According to r2SCAN meta-GGA, Pd3Pt3Ge8 in P2/m, no. 10 has a unit cell volume (Z = 1) of 245.5 Å³.
At the GGA-PBEsol level, Zr3Zn in Pm-3m, no. 221 shows a cell volume V of 78.83 Å³ and a number of atoms in the cell of 4.
According to GGA-PBEsol, NaLi2AuI4 in I-42m has a cell volume (Z = 2) of 552.8 Å³.
At the GGA-PBEsol level, SnSi3 in C2/m, no. 12 shows a volume of the conventional unit cell of 371.3 Å³ and a number of formula units Z of 4.
At the r2SCAN meta-GGA level, BeGaBO4 in I212121 shows a volume of the unit cell (28 atoms) of 230.2 Å³.
At the r2SCAN meta-GGA level, La3Pd2CuAl3 in P-62m, no. 189 shows a volume of the unit cell (Z = 1) of 196.6 Å³.
According to PET-OMAD-S (machine-learned potential), α-boron in R-3m, no. 166 has a volume of the unit cell (hexagonal axes) of 258.0 Å³ and a number of atoms in the cell of 36.
According to DFT-LDA, Nb4Mn4Ni4Al3Ga in P-43m, no. 215 has a cell volume of 201.9 Å³, a number of atoms in the cell of 16 and a volume per atom of 12.62 Å³.
According to MACE-MPA-0 (machine-learned potential), BaCaTi2O6 in P4mm has a volume of the unit cell (10 atoms) of 127.9 Å³.
At the DFT-LDA level, rock salt cadmium oxide shows a cell volume of 100.5 Å³, a number of atoms in the cell of 8 and a volume per atom of 12.57 Å³.
At the r2SCAN+rVV10+SOC level, HgAsP in P3m1, no. 156 shows a unit cell volume (3 atoms) of 74.36 Å³.
At the r2SCAN meta-GGA level, chalcopyrite zinc tin arsenide shows a unit cell volume (16 atoms) of 404.6 Å³ and a volume per atom of 25.29 Å³.
At the HSE06 hybrid DFT level, CrAl4 in Im-3m, no. 229 shows a cell volume of 178.5 Å³ and a number of formula units Z of 2.
According to GGA-PBEsol, perovskite cesium calcium fluoride has a conventional cell volume (5 atoms) of 90.59 Å³.
According to SevenNet-l3i5 (machine-learned potential), MnZnP2O7 in C2, no. 5 has a cell volume of 253.7 Å³, a number of formula units Z of 2 and a volume per atom of 11.53 Å³.
At the GGA-PBE level, SnPbSi in Pm, no. 6 shows a conventional cell volume (12 atoms) of 391.3 Å³.